Calculated properties

In0.375Al0.5625Ga0.0625N/GaN heterostructure, strained to ZnO (10−10); HSE06 with spin–orbit coupling; theoretical first layer's gap 2.772 eV; theoretical second layer's gap 3.047 eV
GaN/InAlN (In content 37.5%) heterostructure, strained to ZnO (0001); HSE06 with spin–orbit coupling; theoretical first layer's gap 3.036 eV; theoretical second layer's gap 2.837 eV
InAlN (In content 37.5%)/InGaN (In content 18.75%) heterostructure, strained to In0.1875Ga0.8125N (10−10); HSE06 with spin–orbit coupling; theoretical first layer's gap 2.841 eV; theoretical second layer's gap 2.399 eV